Experimentally, Na (Im-3m) has a linear thermal expansion coefficient of 71 10⁻⁶/K (253 to 373 K) and a standard entropy of 51.21 J/(mol K) (298 K). Experimentally, Na (bcc, Im-3m) has a linear thermal expansion coefficient of 72 10⁻⁶/K (298 K). According to LDA, Na [P63/mmc] has a linear thermal expansion coefficient perpendicular to the c axis at 300 K of 42.31 10⁻⁶/K, a linear thermal expansivity along c at 300 K of 69.25 10⁻⁶/K and an entropy at 298.15 K of 47.20 J/(mol K).